## HgAgLi2F8 (space group P-1)
r2SCAN meta-GGA results
volume of the conventional unit cell: 151.4 Å³
number of formula units Z: 1

## VPdAs (space group P4/nmm)
r2SCAN meta-GGA results
conventional cell volume (6 atoms): 93.60 Å³
volume per atom: 15.60 Å³

## Zn2MgTe3 (space group P3m1)
HSE06 hybrid DFT results
cell volume (6 atoms): 182.9 Å³

## VTi (space group P4/nmm)
GGA-PBEsol results
unit cell volume: 59.05 Å³
number of atoms in the cell: 4
volume per atom: 14.76 Å³

## HfZnP2 (space group R3m)
GGA-PBE results
volume of the conventional unit cell (hexagonal axes, 12 atoms): 276.1 Å³

## Cu8SeO3 (space group F-43m)
r2SCAN meta-GGA results
unit cell volume (48 atoms): 727.6 Å³
volume per atom: 15.16 Å³

## cassiterite (tin(IV) oxide)
GGA-PBEsol results
unit cell volume: 72.70 Å³
number of formula units Z: 2

## Cs2AuCdI (space group P4/nmm)
rMS-RPBEl results
volume of the unit cell: 536.4 Å³
number of formula units Z: 2

## BiIBrCl (space group Pnma)
r²SCAN+D3 results
volume of the unit cell (Z = 4): 588.5 Å³

## NiIrMo2 (space group P4/mmm)
rMS-RPBEl results
volume of the unit cell: 55.23 Å³
number of formula units Z: 1
volume per atom: 13.81 Å³

## PrBi2O4Br (space group P4/mmm)
r2SCAN meta-GGA results
unit-cell volume: 147.0 Å³
number of formula units Z: 1

## CH3Cl (space group P21/c)
rVV10 results
remark: doubtful
conventional cell volume: 242.1 Å³
number of atoms in the cell: 20